Computed values

Crystal & Symmetry & Method & Largest atomic magnetic moment [Bohr magnetons] & J$_s$ [T] & abs(P(E$_F$)) [%] & Energy gain of the FM state over the most stable alternative spin configuration [meV per magnetic atom] \\
\hline
Zr$_4$Co$_4$Ge$_7$ & I4/mmm & DFT (r2SCAN) & 0.58 & 0.00 & 0.00 & -6 \\